Simulation summary

compound & space group & theory & result \\
\hline
BaMn2PAs & I4mm & MACE-MPA-0 (machine-learned potential) & cell volume V (10 atoms) 194.9 Å³ \\
LiFeTi2O6 & R3 & r2SCAN+U & cell volume V (hexagonal axes, 30 atoms) 301.8 Å³; volume per atom 10.06 Å³ \\
LiInSe2 & P-4m2 & r2SCAN & cell volume V (4 atoms) 104.5 Å³ \\
NbWSn2S8 & Cm & PBE+D3(BJ) & cell volume V (Z = 2) 490.3 Å³; volume per atom 20.43 Å³ \\
SnGeSi4 & P3m1 & PBEsol & cell volume V 135.8 Å³; number of atoms in the cell 6 \\
Ca3SeTe2 & P-6m2 & PBE & cell volume V 185.6 Å³; number of formula units Z 1 \\
Y2In3Al3 & Pmmm & optB88-vdW & cell volume V 178.2 Å³; number of formula units Z 1 \\
Y2AgGa & Amm2 & r2SCAN & cell volume V (8 atoms) 193.6 Å³ \\